First-principles data

1. Zn₂Cd₃Se₄Te in R3m: r2SCAN+rVV10 (remark: doubtful: the gap is so narrow that the bands may be inverted) hole mass (harmonic mean over directions) 0.250 m_e
2. C11H6ClN4O3Re in P-1: r2SCAN+rVV10 volume 11.6 Å³ per atom